MoRh2Al (space group P4/mmm)
functional: r2SCAN+rVV10+SOC
electronic density of states near the Fermi level (within about 0.2 eV): 0.331 states/eV per atom
⟨v$_F$⟩: 5.828 10⁵ m/s

Zr$_2$InAl (space group I$\bar{4}$m2, tetragonal), (100) facet, 6.2 Å film
functional: r2SCAN+D3(BJ)-ATM
electronic density of states near the Fermi level (within about 0.2 eV): 0.915 states/eV per atom

TiTaMo6 (space group Amm2)
functional: r2SCAN+SOC
electronic density of states near the Fermi level (within about 0.2 eV): 0.519 states/eV per atom

WSbBi (space group I4/mmm, tetragonal), +1.6% uniaxial strain along [001], other dimensions held
functional: SCAN
electronic density of states near the Fermi level (within about 0.2 eV): 0.408 states/eV per atom

Mg$_2$Y$_6$C (space group C2/m, monoclinic), (001) facet, 22.7 Å film
functional: v2-sregTM
electronic density of states near the Fermi level (within about 0.2 eV): 1.178 states/eV per atom

Ni$_2$AuZn (space group Cmmm, orthorhombic)
functional: DFT-LDA
remark: doubtful: the average over energy may be far from the value at the Fermi level itself, and can even change the other way
electronic density of states near the Fermi level (within about 0.2 eV): 0.589 states/eV per atom

InAlSb$_2$ (space group P4/mmm, tetragonal)
functional: BEEF-vdW
electronic density of states near the Fermi level (within about 0.2 eV): 0.587 states/eV per atom

PtPdSe$_4$ (space group C2/m, monoclinic)
functional: vdW-DF-cx
electronic density of states near the Fermi level (within about 0.2 eV): 0.358 states/eV per atom

ZrNi$_2$In$_5$ (space group I4/mmm, tetragonal), +0.5% biaxial strain in the (001) plane
functional: vdW-DF2
electronic density of states near the Fermi level (within about 0.2 eV): 0.453 states/eV per atom
strain energy per atom: 0.283 meV atom⁻¹
average in-plane stress (tensile positive): 0.452 GPa

Hf3Ti3CoSeS (space group P-6), -1.6% biaxial strain in the (0001) plane
functional: GGA-PBEsol
electronic density of states near the Fermi level (within about 0.2 eV): 0.686 states/eV per atom
average in-plane stress (tensile positive): -4.031 GPa

LuCuGe (space group P6$_3$mc, hexagonal)
functional: r2SCAN+SOC
electronic density of states near the Fermi level (within about 0.2 eV): 0.124 states/eV per atom

Ti$_6$IrPd (space group Pm$\bar{3}$, cubic)
functional: r²SCAN
electronic density of states near the Fermi level (within about 0.2 eV): 1.341 states/eV per atom

AgIn$_4$ (space group I4/mmm, tetragonal), (110) facet, 4.6 Å film
functional: DFT-LDA
remark: doubtful
electronic density of states near the Fermi level (within about 0.2 eV): 0.529 states/eV per atom

Hf$_3$S$_2$Se$_2$Te$_2$ (space group P3m1, trigonal), -2.25% biaxial strain in the (0001) plane, other dimensions held
functional: TM
electronic density of states near the Fermi level (within about 0.2 eV): 0.235 states/eV per atom

Zr$_4$CN$_3$ (space group P2/m, monoclinic)
functional: HSE
electronic density of states near the Fermi level (within about 0.2 eV): 0.239 states/eV per atom

BaSrGe$_3$ (space group Cmcm, orthorhombic), (100) facet, 9.7 Å film
functional: HISS
electronic density of states near the Fermi level (within about 0.2 eV): 0.374 states/eV per atom